DFT results

Task: estimate the r²SCAN+rVV10 result for rock-salt CaSe (space group Fm-3m).
Answer: magnetic moment 0.00 μB/formula unit